r2SCAN with HSE06 band edges gives a Ga-site vacancy in wolframite-type GaTaO₄ (under the most favorable growth conditions for the defect) a formation energy with the Fermi level at midgap of 2.84 eV. MS2 gives SrTlO₆Cl [No. 149] an electron effective mass of 0.43 m_e.